First-principles data

Formula & Symmetry & Method & Result \\
\hline
orthorhombic magnesium titanium nitride (MgTi4N5) & Immm, orthorhombic & DFT-r2SCAN & intrinsic (phonon-limited) resistivity along the easy transport direction at 300 K 27.77 μΩ·cm \\
cubic lithium copper antimonide (LiCuSb) & F-43m, cubic & DFT-PBEsol & intrinsic (phonon-limited) resistivity along the easy transport direction at 300 K 7.71 μΩ·cm; maximum-to-minimum directional resistivity ratio 1.00; ρ_ph(77 K) from Ziman's resistivity formula 1.21 μΩ·cm; phonon-limited TCR at 300 K 0.368 % per K; τ_Drude(300 K) 14.1 fs; plasma frequency (PBEsol) 6.71 eV \\
rhombohedral MnCo2Ga4 intermetallic & R-3m, rhombohedral & DFT-PBEsol & intrinsic (phonon-limited) resistivity along the easy transport direction at 300 K 11.28 μΩ·cm; unsigned mean current spin polarisation with phonon scattering alone 0.00 %; largest phonon-limited transport spin polarisation along any direction 0.00 % \\